According to DFT-r2SCAN, orthorhombic LuY2Ni (space group Pnma) has a unit-cell volume of 411.5 Å³ and a number of formula units Z of 4.
According to DFT-PBEsol, RbLiGeF6 (space group P312) has a cell volume V (Z = 1) of 140.1 Å³ and a volume per atom of 15.57 Å³.
According to PBE+D3(BJ), hexagonal WMoSe2Te2 (space group P-6m2) has a unit cell volume of 130.9 Å³, a number of formula units Z of 1 and a volume per atom of 21.81 Å³.
At the r²SCAN+rVV10 level, monoclinic Tl2Ca3Br8 (space group C2/m) shows a conventional cell volume (26 atoms) of 939.4 Å³ and a volume per atom of 36.13 Å³.
At the r²SCAN+U level, triclinic Gd7Cu16AuO32 (space group P1) shows a volume of the unit cell (Z = 1) of 622.2 Å³.
According to DFT-r2SCAN, rhombohedral Sc4Pd2Al (space group R-3m) has a volume of the conventional unit cell (hexagonal axes, 21 atoms) of 421.2 Å³ and a volume per atom of 20.06 Å³.
According to r²SCAN+U, tetragonal Rb2CuNiCl6 (space group I4/mmm) has a cell volume V of 478.4 Å³, a number of atoms in the cell of 20 and a volume per atom of 23.92 Å³.
According to DFT-r2SCAN, trigonal CaIn2Ga2 (space group P-3m1) has a cell volume V (5 atoms) of 126.8 Å³.
According to DFT-r2SCAN, alpha-AgAlO2 has a volume of the unit cell (hexagonal axes, Z = 3) of 132.0 Å³.
According to r²SCAN+rVV10, triclinic GaPTeS3 (space group P1) has a cell volume V (6 atoms) of 150.8 Å³ and a volume per atom of 25.13 Å³.
According to DFT-r2SCAN, beta-ZnC2O4 has a volume of the unit cell (14 atoms) of 145.3 Å³ and a volume per atom of 10.38 Å³.
At the DFT-r2SCAN level, hexagonal Sc6FeSb2 (space group P-62m) shows a unit-cell volume of 199.9 Å³ and a number of formula units Z of 1.
At the DFT-PBEsol level, HfNbTiN3 (space group Imm2) shows a unit cell volume of 125.3 Å³ and a number of formula units Z of 2.
According to MACE-MPA-0 (machine-learned potential), cubic AlN (space group F-43m) has a unit cell volume of 85.68 Å³ and a number of formula units Z of 4.
According to DFT-r2SCAN, trigonal CuNiAl (space group P3m1) has a unit-cell volume of 73.68 Å³ and a number of formula units Z of 2.
At the MS1 level, tetragonal Pd5Al (space group P4/mmm) shows a unit cell volume (6 atoms) of 86.57 Å³ and a volume per atom of 14.43 Å³.
At the DFT-r2SCAN level, hexagonal RbPbBi (space group P63mc) shows a unit cell volume of 256.2 Å³ and a number of formula units Z of 2.
At the HSEsol level, monoclinic CuB2PS6 (space group C2) shows a unit cell volume of 323.0 Å³, a number of atoms in the cell of 20 and a volume per atom of 16.15 Å³.
At the DFT-r2SCAN level, orthorhombic Ca5Pd24Ag2Tl (space group Cmmm) shows a unit cell volume (64 atoms) of 1062 Å³.
At the WC level, orthorhombic LiGaSeS (space group I212121) shows a volume of the conventional unit cell (16 atoms) of 345.5 Å³.
At the optB86b-vdW level, cubic Mg2LaAg (space group F-43m) shows a unit-cell volume (Z = 4) of 385.3 Å³ and a volume per atom of 24.08 Å³.
At the DFT-r2SCAN level, trigonal Ba3Sc2ZrO9 (space group P-3m1) shows a conventional cell volume of 220.6 Å³, a number of atoms in the cell of 15 and a volume per atom of 14.71 Å³.
At the DFT-HSE06 level, cubic Sr6SnPbNF (space group F-43m) shows a volume of the unit cell of 1150 Å³, a number of formula units Z of 4 and a volume per atom of 28.75 Å³.
According to DFT-PBE, triclinic TiGeSi2N4O2 (space group P1) has a cell volume V (Z = 1) of 138.2 Å³.
At the HISS level, monoclinic La8As2Sb2SeS3 (space group C2/m) shows a unit cell volume (32 atoms) of 929.4 Å³.
At the DFT-r2SCAN level, rhombohedral TlAsF6 (space group R-3m) shows a unit-cell volume (hexagonal axes) of 373.2 Å³ and a number of formula units Z of 3.
According to DFT-r2SCAN, orthorhombic La6Ir3Pd (space group Amm2) has a volume of the unit cell (Z = 2) of 527.4 Å³.
According to revTPSS, zinc-blende InSb (space group F-43m) has a unit cell volume (Z = 4) of 280.5 Å³.
According to DFT-r2SCAN, hexagonal LuIrBe (space group P-6m2) has a volume of the conventional unit cell (Z = 1) of 50.07 Å³.
At the Stillinger-Weber (force field) level, Cd4TeSSe2 (space group Pm) shows a unit cell volume of 227.3 Å³ and a number of formula units Z of 1.
At the DFT-r2SCAN level, monoclinic CdBr3 (space group C2) (remark: doubtful: it relaxed to a cell whose proportions differ from the given one's by over 8%) shows a cell volume of 569.1 Å³ and a number of atoms in the cell of 16.
At the PET-OMat-S (machine-learned potential) level, orthorhombic HgCdSe2 (space group Pmc21) shows a unit-cell volume of 243.1 Å³ and a number of formula units Z of 2.